Simulation summary

compound; symmetry; functional; remark; result
Li5NpO6; C2/m; r2SCAN+rVV10; -; net magnetic moment 0.00 μB/formula unit
In32AsP31; P-43m, No. 215; r2SCAN+rVV10; -; total spin moment per formula unit 0.00 μB
LiYbRhSb; F-43m; LDA; -; magnetic moment per formula unit 0.00 μB
CeZr2F11; Ibam, No. 72; r2SCAN+U; -; magnetic moment per formula unit 1.00 μB
Li2BaPd2; I4/mmm, No. 139; r²SCAN; -; total magnetic moment per formula unit 0.00 μB
Ba2CaNi3O6; Fmmm, No. 69; r²SCAN; another spin order may be lower; total spin moment 3.40 μB per formula unit
Ti2ZrMoTe8; P2/m; HSE06; not the ground state; magnetic moment 2.53 μB/formula unit
Cu2CoSe3; P-3, No. 147; r2SCAN+rVV10; -; magnetic moment 0.00 μB/formula unit
LiBeSi2P; P3m1; r²SCAN; -; total spin moment 0.00 μB per formula unit
HfVAu4; P4/mmm, No. 123; HSE06; other calculations of this phase find no net moment; total spin moment per formula unit 2.08 μB
Al2Cr4Se9; P-3c1, No. 165; r²SCAN; -; total spin moment per formula unit 12.0 μB
Ti5Al3; I4/mcm, No. 140; r²SCAN; other calculations of this phase find no net moment; magnetic moment 3.40 μB per formula unit
Sn2NbTe6; P-1, No. 2; r2SCAN+rVV10; -; magnetic moment 0.00 μB per formula unit
BaBe2NiB2O6F2; P-3, No. 147; r²SCAN; another spin order may be lower; net magnetic moment 2.00 μB/formula unit
Ti2Ni9Ru; P4/mmm, No. 123; r²SCAN; -; total magnetic moment 0.00 μB per formula unit
PtZnSi; F-43m, No. 216; r²SCAN; -; net magnetic moment 0.00 μB per formula unit
UAsS; I4/mmm, No. 139; r2SCAN+rVV10; the magnetic order is undecided; net moment per formula unit 2.57 μB
Ni11Fe4S16; P3m1, No. 156; r²SCAN; -; net moment per formula unit 2.36 μB
MgCoGa; Imma, No. 74; r²SCAN; -; total magnetic moment per formula unit 1.38 μB
Ti2RuO5; C2/c, No. 15; r2SCAN+U; -; total magnetic moment 0.00 μB per formula unit
Sr3Cu2O6; I4/mmm, No. 139; r²SCAN; -; net moment 0.00 μB/formula unit
Ni2AlSi; P4/mmm; r²SCAN; -; net magnetic moment 0.00 μB per formula unit
SrThAsP; F-43m; r2SCAN+rVV10; -; magnetic moment 0.00 μB per formula unit
Zr3Co4Zn; R-3m; PBEsol; another spin order may be lower; total magnetic moment per formula unit 1.98 μB